First-principles data

crystal  space group  case  functional  result  lab value
Al3TiCo  #156  -  EAM (force field)  lowest q = 0 optical phonon frequency ν_opt (minus sign if imaginary) 103.1 cm⁻¹  -
gamma titanium aluminide  -  at 15 GPa  r²SCAN  lowest q = 0 optical phonon frequency ν_opt (minus sign if imaginary) 316.9 cm⁻¹; phonon-limited in-plane resistivity ρab at 300 K 11.88 uOhm cm; ρph(300 K) along c 21.50 uOhm cm; electron-phonon coupling strength λ 0.382; electron mean free path λ (300 K) 6.971 nm  TiAl (phase not stated) at ambient pressure: resistivity = 48.5 μΩ cm (fused sample)
NiRuSi4  #123  -  r²SCAN  lowest q = 0 optical phonon frequency ν_opt (minus sign if imaginary) 133.8 cm⁻¹  -
Pb3S2Se  #164  -  PBEsol  lowest q = 0 optical phonon frequency ν_opt (minus sign if imaginary) 29.66 cm⁻¹  -
GaAuSc  #186  -  PBEsol  lowest q = 0 optical phonon frequency ν_opt (minus sign if imaginary) 56.45 cm⁻¹  -
AlBP2  R3m  -  PBEsol  lowest q = 0 optical phonon frequency ν_opt (minus sign if imaginary) 129.8 cm⁻¹  -
Ir2NbHfO8  #12  -  SevenNet-0 (machine-learned potential)  lowest q = 0 optical phonon frequency ν_opt (minus sign if imaginary) 60.67 cm⁻¹  -
Al2GaScN4  #111  biaxially strained by +3.6% in the (001) plane  PW91  lowest q = 0 optical phonon frequency ν_opt (minus sign if imaginary) 199.0 cm⁻¹  -
ZnMgO2  #187  -1% strain applied along the [1-100] axis  PBEsol  lowest q = 0 optical phonon frequency ν_opt (minus sign if imaginary) 194.7 cm⁻¹  -
β1-AlCu3  #225  biaxially strained by +2.4% in the (001) plane  EAM (force field)  lowest q = 0 optical phonon frequency ν_opt (minus sign if imaginary) 171.6 cm⁻¹  -
HfTiC2  P4/nmm  -  MACE-MPA-0 (machine-learned potential)  lowest q = 0 optical phonon frequency ν_opt (minus sign if imaginary) 125.8 cm⁻¹  -
GaIn2N3  #164  -  MACE-MPA-0 (machine-learned potential)  lowest q = 0 optical phonon frequency ν_opt (minus sign if imaginary) 75.81 cm⁻¹  -
TiRu2Ta3  #123  -  r²SCAN  lowest q = 0 optical phonon frequency ν_opt (minus sign if imaginary) 86.64 cm⁻¹  -
omega-titanium  -  at 12 GPa  PBEsol  lowest q = 0 optical phonon frequency ν_opt (minus sign if imaginary) 143.5 cm⁻¹; phonon-limited in-plane resistivity ρab at 300 K 39.86 uOhm cm; electron-phonon coupling strength λ 0.525; electron mean free path λ (300 K) 3.245 nm  Ti (hcp, P63/mmc) at ambient pressure: electron–phonon coupling constant = 0.38; Ti (α, hexagonal close-packed, P63/mmc) at ambient pressure: resistivity = 45.35 μΩ cm (single crystal, in the basal plane, 298 K)
Al2PSb  #156  -  optB88-vdW  lowest q = 0 optical phonon frequency ν_opt (minus sign if imaginary) 68.39 cm⁻¹  -
IrCuAl3  P3m1  -  PET-OMat-S (machine-learned potential)  lowest q = 0 optical phonon frequency ν_opt (minus sign if imaginary) 130.2 cm⁻¹  -